compound	symmetry	case	method	remark	result
monoclinic Se4TiZr	P2/m, #10	hole carriers	HSE06 + spin-orbit coupling	-	Seebeck coefficient at 600 K (doping 1e+18 per cm³) 135 μV/K; Seebeck coefficient at 600 K (doping 1e+19 per cm³) 249 μV/K; Seebeck coefficient at 600 K (doping 1e+20 per cm³) 152 μV/K; Seebeck coefficient at 600 K (doping 1e+21 per cm³) 51 μV/K
K2CoO3	Cmcm	-	r2SCAN+U	-	hole mass (along c) 4.6 m_e; hole mass (along b) 5.7 m_e
rhombohedral Ba6NP3	R-3, #148	-	r2SCAN+rVV10	-	electron density of states mass 0.34 m_e; effective density of conduction states at 300 K 5e+18 per cm³; distance to the next conduction band 0.37 eV; hole mass 13 m_e; hole density of states mass 10 m_e; effective density of valence states at 300 K 8e+20 per cm³
monoclinic Cs2PbS2	P21/c, #14	-	r2SCAN+rVV10	-	electron mass (at 6° from [10−1]) 0.70 m_e; electron mass (along b) 1.3 m_e; electron mass (at 13° from [101]) 1.6 m_e
rhombohedral Ba2CuHg	R3m, #160	-	HISS	-	lowest optical phonon at the zone centre (negative if imaginary) 40.15 cm⁻¹
monoclinic GeIrSe	P21, #4	calculated at 600 K	DFT-r2SCAN	-	median free path (heat carriers) 47 nm; median speed (heat carriers) 2.7 km/s; median lifetime (heat carriers) 16 ps
Ba2IrPdGe	P4/nmm	-	DFT-r2SCAN	-	elastic constant (C11) 98.0 GPa; elastic constant (C12) 40.3 GPa; elastic constant (C13) 24.3 GPa; elastic constant (C33) 50.4 GPa; elastic constant (C44) 7.5 GPa; elastic constant (C66) 45.4 GPa
MgZnPdO4	Imma	at 600 K	DFT-r2SCAN	-	lattice thermal conductivity (a) 10 W/(m K); lattice thermal conductivity (b) 14 W/(m K); lattice thermal conductivity (c) 11 W/(m K)
Hg2CdTe2S	Imm2	-	r2SCAN+rVV10	-	magnetic moment 0.00 μB/atom
rhombohedral Br8CdCs3Rb3	R-3m, #166	-	r2SCAN+rVV10	-	formation energy -1.79 eV/atom
orthorhombic Co2Ge3Sm3	Cmcm, #63	-	PBEsol+DMFT at 600 K with a fixed double counting, paramagnetic	4f levels left out; 4f moments left out	paramagnet's gap by DMFT 0.0 eV; mass enhancement by DMFT 1.41; electronic heat capacity coefficient γ by DMFT, per formula unit 26.5 mJ/(mol K²); instantaneous local moment by DMFT 1.495 μB; lasting local moment by DMFT 0.38 μB
filled β-cristobalite-type CsN2Ta	Fd-3m, #227	-	r2SCAN0	-	onset of strong absorption (10 per μm) 4.176 eV; reflectance at 589 nm 15.26 %; refractive index at 589 nm 2.282; extinction coefficient at 589 nm 0.000; refractive index at 193 nm 1.619; extinction coefficient at 193 nm 0.905